## L12 Pt₃Cr (space group Pm-3m), +1.5% isotropic strain within the (001) plane
r²SCAN results
net spin moment: 0.8 μ_B/atom
lab value: unstrained Pt3Cr (Cu3Au type, Pm-3m): saturation moment per atom 0.545 μB (0 K, ordered state)

## TaIrCu4 (space group F-43m)
LDA results
theoretical band gap: 0.0 eV

## monoclinic Ga₂Mg₈Ge (space group C2/m)
r²SCAN results
ρλ along the worst axis: 21.8 ×10⁻¹⁶ Ω m²

## cubic CrNb₃C₄ (space group Pm-3m), under biaxial strain of +2% in the (001) plane, other dimensions fixed
LDA (VWN) results
density of states N(E) averaged over approximately E_F ± 0.2 eV: 0.403 states/eV per atom
spin polarization near the Fermi level: 6.93 %
max. atomic spin moment m_s: 1.969 μB

## cubic Zn₂Ge₃O₈ (space group P4₃32)
r2SCAN, of the electrons alone, at long wavelengths results
n: 1.920
birefringence Δn: 0.000

## rhombohedral WB₂ (space group R-3m)
r2SCAN+SOC results
density of states N(E) averaged over approximately E_F ± 0.2 eV: 0.111 states/eV per atom

## trigonal Al₂Au₂AgSr (space group P-3m1)
r²SCAN results
spectral width of the hyperbolic regime: 0.66 eV
average interband ε₂ between 800 and 2500 nm: 31

## rhombohedral NiRaCl₆ (space group R-3m)
BEEF-vdW results
elastic stiffness coefficient c33: 59.16 GPa
elastic stiffness coefficient c44: 7.91 GPa
ν_H: 0.332
polycrystalline longitudinal elastic wave velocity v_l: 2.589 km/s
polycrystalline shear wave velocity: 1.298 km/s
elastic Debye temperature θ_D: 143.8 K